When AlB2N2P (I-4m2) (+3% uniaxial strain along [001]) is calculated with DFT (r2SCAN), the ⟨ε⊥⟩ is -0.716 %.